Computed values

Calculations on orthorhombic CHCuN$_{7}$ (P2$_{1}$2$_{1}$2$_{1}$, no. 19) with r2SCAN+rVV10 yield a theoretical E$_{gap}$ of 1.25 eV.
With DFT-HSE06, we obtain for tetragonal Hf$_{2}$WPd (P4/mmm, no. 123) a theoretical E$_{gap}$ of 0.00 eV.
Calculations on monoclinic Na$_{3}$PdCr$_{2}$Se$_{6}$ (C2/m, no. 12) with DFT-HSE06 yield a theoretical E$_{gap}$ of 0.71 eV.
Calculations on MgLaPt2P2 (P-3m1) (on the lattice of MgLaNi2P2) with DFT-PBEsol yield a theoretical E$_{gap}$ of 0.00 eV.